Within r²SCAN+rVV10, the ruthenium iridium oxide RuIr2O7 (#18) is found to have a cell volume of 836.0 Å³ and a number of atoms in the cell of 80.